Computed values

Formula	Symmetry	System	Functional	Result	experimental value
CrB-type ScSi	Cmcm	-	DFT (PBE)	crystallographic density D$_x$ 3.34 g/cm3; E$_{hull}$ (compound itself excluded from the hull) -93 meV atom⁻¹; atomisation energy per atom 5.18 eV per atom; electronic density of states at the Fermi level N(E$_F$) 0.53 per eV per atom	density = 3.36 g/cm³ (CrB type)
K7Li6Be6(PF6)F24	R3	-	r2SCAN+rVV10	crystallographic density D$_x$ 1.98 g/cm3; atomisation energy per atom 4.66 eV per atom	-
TaOs	Pm$\bar{3}$m	-	DFT (r2SCAN)	crystallographic density D$_x$ 19.35 g/cm3; atomisation energy per atom 8.29 eV per atom; electronic density of states at the Fermi level N(E$_F$) 1.11 per eV per atom	-
CsCr5Te6Se2	C2/m	-	DFT (PBE)	crystallographic density D$_x$ 5.89 g/cm3; E$_{hull}$ (compound itself excluded from the hull) 4 meV atom⁻¹; atomisation energy per atom 3.34 eV per atom	-
ordered MoBTe$_{0.5}$Se$_{2.5}$	P3m1	-	r2SCAN+D4	crystallographic density D$_x$ 6.14 g/cm3	-
KBSe$_3$	Cc	spin-paired calculation	r2SCAN+rVV10	crystallographic density D$_x$ 3.82 g/cm3; atomisation energy per atom 3.71 eV per atom	-
Na$_6$O(O$_2$)$_2$	R3m	-	DFT (r2SCAN)	crystallographic density D$_x$ 2.53 g/cm3; E$_{hull}$ (compound itself excluded from the hull) 60 meV atom⁻¹; atomisation energy per atom 3.06 eV per atom	-
TlAg$_3$O$_3$	R$\bar{3}$c	-	DFT (r2SCAN)	crystallographic density D$_x$ 8.21 g/cm3; E$_{hull}$ (compound itself excluded from the hull) 43 meV atom⁻¹; atomisation energy per atom 3.08 eV per atom; electronic density of states at the Fermi level N(E$_F$) 0.09 per eV per atom	-